When Gd6TaO12 (R-3) is calculated with GGA-PBEsol, the volume of the conventional unit cell (hexagonal axes) is 785.4 Å³ and the number of formula units Z is 3.
We ran r²SCAN+rVV10 on SbTe3 (C2) and found that its volume of the conventional unit cell is 522.1 Å³ and its number of atoms in the cell is 16.
When CaPdPb (Pnma) is calculated with r²SCAN, the volume of the conventional unit cell (Z = 4) is 285.7 Å³ and the volume per atom is 23.81 Å³.
We ran SevenNet-l3i5 (machine-learned potential) on Rb2TaNbO6 (Pmm2) and found that its volume of the conventional unit cell (10 atoms) is 141.0 Å³ and its volume per atom is 14.10 Å³.